DFT-r2SCAN predicts that BaRh3B2 (P6/mmm) ((0001) in-plane biaxial strain of +1%) has a lattice constant a of 5.800 Å, a lattice constant c of 2.944 Å, a density of 9.055 g/cm³, a mean distance to the nearest neighbour of 2.348 Å, a shortest distance from Rh to its first shell of neighbours of 2.229 Å and a longest distance from Rh to its first shell of neighbours of 2.229 Å.
r2SCAN+rVV10 gives Aea2 Si2CN4(100) on Pnna GeAsSe(001) a work of separation of 0.28 J/m², a shortest distance across of 1.87 Å and an interface dipole of 0.36 eV.
DFT-r2SCAN predicts that RaAl2Sb2O7 (R32) has a mean Bader basin volume (Ra) of 30.4 Å³, a mean Bader basin volume (Al) of 3.5 Å³, a mean Bader basin volume (Sb) of 24.2 Å³ and a mean Bader basin volume (O) of 18.2 Å³.
r2SCAN+rVV10 gives SiTe2 (Fdd2) a theoretical band gap of 1.3 eV.
DFT-r2SCAN predicts that Mg4Ga3 (P63/m) has an absorption of a small sphere in water (400 to 700 nm) of 4.7 μm²/μm³ and an absorption of a small sphere in water (700 to 1350 nm) of 1.3 μm²/μm³.
DFT-r2SCAN predicts that Mg5RhAu6 (Immm) has an interband ε2 (0.5 eV) of 119, an interband ε2 (0.75 eV) of 54, an interband ε2 (1 eV) of 41, an interband ε2 (1.25 eV) of 34, an interband ε2 (1.5 eV) of 28 and an interband ε2 (2 eV) of 19.
r2SCAN+rVV10 gives BaBAsS4 (Pnma) (T = 300 K) a frequency below which heat is carried (50%) of 37 cm-1 and a frequency below which heat is carried (90%) of 100 cm-1.
DFT-HSE06 predicts that a rhodium vacancy defect in Sr2RhSbO6 (P21/c) has a transition level above valence band (-2/-3) of 0.73 eV and a transition level below conduction band (-2/-3) of 1.30 eV.
DFT-HSE06 gives aluminum-site gallium in a-Al–O (40 at.% Al and 60 at.% O) (remark: this method missed its lab check; a learned potential made the glass; often inside a band) a standard deviation over sites of the vertical level above valence band (charge -1 to -2) of 0.28 eV.
DFT-r2SCAN predicts that BaSr2Ca10 (Fmmm) has a field gradient Vzz (Ba) of 1.34 ×10²¹ V/m², a field gradient's asymmetry (Ba) of 0.71, a quadrupole coupling size (Ba) of 7.66 MHz, a highest NQR line (Ba) of 4.14 MHz, a field gradient Vzz (Sr) of 2.76 ×10²¹ V/m² and a field gradient's asymmetry (Sr) of 0.66.
r2SCAN+rVV10 predicts that a film of LaCuOSe (100) on BaAgP (11-20) has a work of separation of 0.93 J/m², a shortest distance across of 2.28 Å and an interface dipole of -0.01 eV.
SCAN predicts that W2IrCu (I4/mmm) has a theoretical band gap of 0.0 eV.
DFT-r2SCAN predicts that Hf4Ru3Rh (I4/mmm) has an elastic constant (C11) of 314 GPa, an elastic constant (C12) of 156 GPa, an elastic constant (C13) of 138 GPa, an elastic constant (C33) of 332 GPa, an elastic constant (C44) of 78.4 GPa and an elastic constant (C66) of 86.0 GPa.
DFT-r2SCAN predicts that Sr3Ac2UN6 (C2/m) has an electrons per atom (filled shells, U 5f) of 2.6, a band centre from the valence band top (filled shells, U 5f) of -1.14 eV, an electrons per atom (filled shells, N 2p) of 4.1 and a band centre from the valence band top (filled shells, N 2p) of -1.38 eV.
r2SCAN with HSE06 band edges predicts that the AlSb (001)/Ca interface (remark: this method failed a lab check: a barrier's change between two contacts on one III–V crystal; this method failed a lab check: a barrier's change between two nitrides or other such compounds on Si or Ge) has an electron barrier of 0.476 eV and a hole barrier of 1.10 eV.
r2SCAN and r2SCAN+rVV10 predicts that Cu2MgSiTe3S (Cm) has an electronic permittivity of 8.49, an ionic permittivity of 1.91, a refractive index of 2.91, a birefringence of 0.201, a reflectance below the gap of 0.239 and an electronic polarisability of 33.9 Å³ per formula unit.
DFT-r2SCAN gives Ti2Zn2Al7 (C2/m) a formation energy of -0.2 eV per atom.
DFT-r2SCAN gives the Zr 3d core level of SrZr4(PO4)6 (R-3) (reference: zirconium, in space group 194) a binding energy from the valence band top of 180.33 eV, a binding energy shift of 1.53 eV, an initial state part of the shift of -1.17 eV and a screening part of the shift of 2.70 eV.
DFT-r2SCAN gives ThMn2Ge2 (I4/mmm) a bulk modulus of 98 GPa.
DD-RSH-CAM gives MgHgO2 (R-3m) ([0001] axis strained by +2.4%, remaining dimensions unchanged) a theoretical band gap of 3.8 eV.
DFT-r2SCAN gives Y2Pt4Ga5 (Fmmm) a colour CIELAB (L*) of 76, a colour CIELAB (a*) of 1, a colour CIELAB (b*) of 6 and a colour CIELAB (C*) of 6.
r2SCAN with HSE06 band edges gives interstitial H in RbMoO3(IO3) (Pna21) (in equilibrium with the phases into which the crystal would decompose) a formation energy with Fermi level at valence band top (charge +1) of -1.24 eV and a formation energy with Fermi level at valence band top (charge 0) of 1.46 eV.
DFT-r2SCAN predicts that B1 GaN ((110) biaxial strain, ε∥ = +4.5%, ε⊥ = 0) has an energy relative to the unstrained cell of 65.51 meV/atom and a mean in-plane stress, positive in tension of 22.45 GPa.
r2SCAN+rVV10 gives K2SmPuTe4 (P2/m) (remark: 4f levels left out) an energy above hull of 0.0 meV/atom, a density of 5.62 g/cm³ and a net moment without 4f moments of 0.00 μB per formula unit.